Q: What does r2SCAN+rVV10, under hydrostatic pressure give for Cs₂PtI₆ (No. 225)?
A: The bulk modulus B under hydrostatic conditions is 15 GPa.